(NO)(BF4) in P212121 | HSE06+D3 | magnetic moment 0.00 μB/formula unit
Sr6NiAg in P-31c | r2SCAN | magnetic moment 0.04 μB/formula unit
Ba3YInSb4 in P212121, no. 19 | r2SCAN | magnetic moment 0.00 μB/formula unit
zinc-blende gallium mononitride | HSE06+D3 | magnetic moment 0.00 μB/formula unit
nickelous oxide in R-3m, rhombohedral | PBEsol | magnetic moment 0.00 μB/formula unit
NaPoI in P4/nmm, tetragonal | PBE | magnetic moment 0.00 μB/formula unit
Y$_6$Cu$_2$Zn intermetallic in Immm, orthorhombic | r2SCAN | magnetic moment 0.31 μB/formula unit
Cu2CrNb2O8 in C2/c | r2SCAN (remark: another spin order may be lower) | magnetic moment 3.99 μB/formula unit
strontium indium tantalum oxide (Sr$_2$InTa$_3$O$_{11}$) in P6$_3$/m, hexagonal | HSE06 | magnetic moment 0.00 μB/formula unit
lithium cobalt hydride (LiCo$_2$H$_2$) in P-3m1, trigonal | r2SCAN (remark: the magnetic order is undecided) | magnetic moment 3.5 μB/formula unit
zirconium vanadium nitride (ZrV$_2$N$_3$) in C2/m, monoclinic | PBE (remark: doubtful: the run may have ended in a false, metastable or unconverged electronic or spin state) | magnetic moment 0.00 μB/formula unit
monoclinic cobalt diarsenide | r2SCAN | magnetic moment 0.00 μB/formula unit
KNaMo2O7 in P21 | r²SCAN+rVV10 | magnetic moment 0.00 μB/formula unit
gadolinium copper titanium oxide (Gd$_7$Cu$_{16}$TiO$_{32}$) in P1, triclinic | r²SCAN+U (remark: the magnetic order is undecided) | magnetic moment 58.00 μB/formula unit
Ta$_5$Fe$_4$Co intermetallic in P4/mmm, tetragonal | PBEsol+SOC (remark: another spin order may be lower) | magnetic moment 5.15 μB/formula unit
Eu$_6$Cl$_3$F$_{11}$ in Pm, monoclinic | r2SCAN (remark: the magnetic order is undecided) | magnetic moment 40.0 μB/formula unit
CdI2-type cobaltous bromide | HSE06 (remark: in its own antiferromagnetic order) | magnetic moment 0.00 μB/formula unit
CoGaNbO6 in Pnc2 | r²SCAN+U | magnetic moment 1.00 μB/formula unit
manganese nickel silicide (MnNi$_2$Si) in P4$_2$/mmc, tetragonal | PBE (remark: not the ground state) | magnetic moment 3.75 μB/formula unit
HfTa2Sn3 in C2/m | r2SCAN | magnetic moment 0.00 μB/formula unit
europium oxysulfate in C2/c, monoclinic | PBEsol | magnetic moment 12.00 μB/formula unit
calcium manganese fluoride (CaMnF$_5$) in C2/c, monoclinic | r²SCAN+U | magnetic moment 0.00 μB/formula unit
Ru$_2$Co intermetallic in P-3m1, trigonal | r2SCAN (remark: other calculations of this phase find no net moment) | magnetic moment 2.30 μB/formula unit
CdZn$_3$C$_4$N$_8$ in C2, monoclinic | r²SCAN+rVV10 | magnetic moment 0.00 μB/formula unit